Simulation summary

The complex formed by a F interstitial defect and N on the O site (F_{i}–N_{O}) in monoclinic HfO2 (space group #14) was studied in HSE06 hybrid DFT (remark: N_O–F_i(+3) can rearrange into a lower defect; the host may rearrange around N_O–F_i(+3); N_O–F_i can rearrange into a lower defect; F_i can rearrange into a lower defect), where its association energy for N_{O}[+4] + F_{i}[−1] → (N_{O}–F_{i})[+3] (> 0 is attractive) equals 2.33 eV. F on N's site next to S on N's site in wurtzite GaN (space group P63mc) was studied in r2SCAN meta-GGA, where its association energy for F_{N}[+2] + S_{N}[+1] → (F_{N}–S_{N})[+3] (> 0 is attractive) equals -0.85 eV and its association energy for F_{N}[0] + S_{N}[+1] → (F_{N}–S_{N})[+1] (> 0 is attractive) equals 0.83 eV. Within HSE06 hybrid DFT, the complex formed by a F interstitial defect and vanadium on the Si site in 4H-SiC (space group #186) is found to have an association energy for V_{Si}[+1] + F_{i}[+1] → (V_{Si}–F_{i})[+2] (> 0 is attractive) of 0.88 eV, an association energy for V_{Si}[0] + F_{i}[+1] → (V_{Si}–F_{i})[+1] (> 0 is attractive) of 1.27 eV, an association energy for V_{Si}[+1] + F_{i}[−1] → (V_{Si}–F_{i})[0] (> 0 is attractive) of 0.99 eV, an association energy for V_{Si}[0] + F_{i}[−1] → (V_{Si}–F_{i})[−1] (> 0 is attractive) of 0.71 eV and an association energy for V_{Si}[−1] + F_{i}[−1] → (V_{Si}–F_{i})[−2] (> 0 is attractive) of 0.31 eV. The complex formed by Sr on the Zr site and Sr on the Zr site (Sr_{Zr}–Sr_{Zr}) in baddeleyite (ZrO2) was studied in r2SCAN meta-GGA, where its association energy for Sr_{Zr}[−2] + Sr_{Zr}[−2] → (Sr_{Zr}–Sr_{Zr})[−4] (> 0 is attractive) equals -0.54 eV.